DFT results

Sc3Ni4Ge2Si2 (space group Immm) | r2SCAN | hull distance: 75 meV atom⁻¹ | cohesion energy: 5.12 eV/atom | DOS at the Fermi level: 0.54 per eV per atom | bare electronic specific heat coefficient γ: 13.9 mJ/(mol K²) | ρ: 5.91 g/cc
RhYBC (space group No. 129) | r2SCAN | hull distance: 33 meV atom⁻¹ | cohesion energy: 6.47 eV/atom | DOS at the Fermi level: 0.36 per eV per atom | bare electronic specific heat coefficient γ: 3.36 mJ/(mol K²) | ρ: 6.73 g/cc
CoNiP (space group P4/nmm), -3% biaxial strain in the (100) plane | PBEsol+DMFT | electronic heat capacity coefficient: 1.440 mJ/(mol K²)
TaCoSe5 (space group Cmcm) | PBEsol+DMFT | electronic heat capacity coefficient: 10.045 mJ/(mol K²)
Ba2Pt (space group P42/mnm) | r2SCAN | hull distance: 0.0 meV atom⁻¹ | cohesion energy: 3.97 eV/atom | DOS at the Fermi level: 0.35 per eV per atom | bare electronic specific heat coefficient γ: 2.46 mJ/(mol K²) | ρ: 5.96 g/cc | spin-orbit-corrected formation energy per atom: -0.671 eV/atom
intermetallic Mg₂CoSn (space group No. 194) | PBEsol+DMFT | electronic heat capacity coefficient: 7.412 mJ/(mol K²)
intermetallic ScRu₆Ga₅ (space group No. 71) | r2SCAN | hull distance: 0.0 meV atom⁻¹ | cohesion energy: 5.09 eV/atom | DOS at the Fermi level: 0.73 per eV per atom | bare electronic specific heat coefficient γ: 20.8 mJ/(mol K²) | ρ: 9.92 g/cc
Ca₂Ni₃PdGe₄ (calcium nickel palladium germanide) (space group No. 115) | r2SCAN | hull distance: 29 meV atom⁻¹ | cohesion energy: 4.35 eV/atom | DOS at the Fermi level: 0.52 per eV per atom | bare electronic specific heat coefficient γ: 12.2 mJ/(mol K²) | ρ: 6.51 g/cc